Computed values

## Ag3RuBr2F6 [C2/m, #12]
r²SCAN shifted to the HSE06 gap results
calculated E_onset − Eg: 0.15 eV
direct absorption onset at α = 10 μm⁻¹: 1.20 eV
coefficient of direct absorption for 589 nm light: 0.13 per μm
ideal PCE at 0.5 μm absorber thickness (direct transitions only): 24.5 %

## FrAuNpTe3 [Cmcm, #63]
r²SCAN+rVV10 shifted to the HSE06 gap results
calculated E_onset − Eg: 0.41 eV
direct absorption onset at α = 10 μm⁻¹: 1.65 eV
coefficient of direct absorption for 589 nm light: 17 per μm
ideal PCE at 0.5 μm absorber thickness (direct transitions only): 21.6 %

## Na3Cd2FeO6 [C2/m, #12]
r²SCAN+U shifted to the HSE06 gap results
calculated E_onset − Eg: 0.15 eV
direct absorption onset at α = 10 μm⁻¹: 2.22 eV
coefficient of direct absorption for 589 nm light: 4.1 per μm
ideal PCE at 0.5 μm absorber thickness (direct transitions only): 20.8 %

## TcHICl6 [P1, #1]
r²SCAN+rVV10 shifted to the HSE06 gap results
calculated E_onset − Eg: 0.04 eV
direct absorption onset at α = 10 μm⁻¹: 2.96 eV
coefficient of direct absorption for 589 nm light: 0.00 per μm
ideal PCE at 0.5 μm absorber thickness (direct transitions only): 11.2 %

## Rb3NaCe2S6 [C2/m]
r²SCAN+rVV10 shifted to the HSE06 gap results
calculated E_onset − Eg: 0.13 eV
direct absorption onset at α = 10 μm⁻¹: 2.67 eV
coefficient of direct absorption for 589 nm light: 0.00 per μm
ideal PCE at 0.5 μm absorber thickness (direct transitions only): 10.3 %

## SrMgSi [Pnma, #62]
r²SCAN shifted to the HSE06 gap results
calculated E_onset − Eg: 0.23 eV
direct absorption onset at α = 10 μm⁻¹: 1.55 eV
coefficient of direct absorption for 589 nm light: 50 per μm
ideal PCE at 0.5 μm absorber thickness (direct transitions only): 6.4 %

## ZrH2Po [R3m, #160]
r²SCAN shifted to the HSE06 gap results
calculated E_onset − Eg: 0.59 eV
direct absorption onset at α = 10 μm⁻¹: 1.07 eV
coefficient of direct absorption for 589 nm light: 34 per μm
ideal PCE at 0.5 μm absorber thickness (direct transitions only): 7.8 %

## monoclinic germanium phosphide
r²SCAN+rVV10 shifted to the HSE06 gap results
calculated E_onset − Eg: 0.52 eV
direct absorption onset at α = 10 μm⁻¹: 2.38 eV
coefficient of direct absorption for 589 nm light: 6.9 per μm
ideal PCE at 0.5 μm absorber thickness (direct transitions only): 19.9 %

## T2-MgAl2C2 [P-3m1]
r²SCAN shifted to the HSE06 gap results
calculated E_onset − Eg: 1.34 eV
direct absorption onset at α = 10 μm⁻¹: 3.93 eV
coefficient of direct absorption for 589 nm light: 0.00 per μm
ideal PCE at 0.5 μm absorber thickness (direct transitions only): 0.1 %

## Li6CuCl8 [I4/mmm, #139]
r²SCAN shifted to the HSE06 gap results
calculated E_onset − Eg: 0.56 eV
direct absorption onset at α = 10 μm⁻¹: 3.39 eV
coefficient of direct absorption for 589 nm light: 0.00 per μm
ideal PCE at 0.5 μm absorber thickness (direct transitions only): 5.3 %

## Ag2Cr3TaS8 [Pmna, #53]
r²SCAN shifted to the HSE06 gap results
calculated E_onset − Eg: 0.14 eV
direct absorption onset at α = 10 μm⁻¹: 1.69 eV
coefficient of direct absorption for 589 nm light: 22 per μm
ideal PCE at 0.5 μm absorber thickness (direct transitions only): 27.5 %

## Mg3PN [Pnma, #62]
r²SCAN shifted to the HSE06 gap results
calculated E_onset − Eg: 0.16 eV
direct absorption onset at α = 10 μm⁻¹: 3.22 eV
coefficient of direct absorption for 589 nm light: 0.00 per μm
ideal PCE at 0.5 μm absorber thickness (direct transitions only): 11.9 %

## NaLiMoBr6 [P-31c, #163]
r²SCAN+U+rVV10 shifted to the HSE06 gap results
calculated E_onset − Eg: 0.33 eV
direct absorption onset at α = 10 μm⁻¹: 1.37 eV
coefficient of direct absorption for 589 nm light: 6.0 per μm
ideal PCE at 0.5 μm absorber thickness (direct transitions only): 21.5 %

## Sr2Cr2O7 [C2/m, #12]
r²SCAN+U shifted to the HSE06 gap results
calculated E_onset − Eg: 0.10 eV
direct absorption onset at α = 10 μm⁻¹: 2.39 eV
coefficient of direct absorption for 589 nm light: 0.00 per μm

## Ba3Ca(CN2)N2 [Pnma, #62]
r²SCAN shifted to the HSE06 gap results
calculated E_onset − Eg: 0.15 eV
direct absorption onset at α = 10 μm⁻¹: 3.07 eV
coefficient of direct absorption for 589 nm light: 0.00 per μm
ideal PCE at 0.5 μm absorber thickness (direct transitions only): 12.9 %

## Ag3NiF6 [P21/c, #14]
r²SCAN+U shifted to the HSE06 gap results
calculated E_onset − Eg: 0.13 eV
direct absorption onset at α = 10 μm⁻¹: 1.73 eV
coefficient of direct absorption for 589 nm light: 25 per μm
ideal PCE at 0.5 μm absorber thickness (direct transitions only): 26.3 %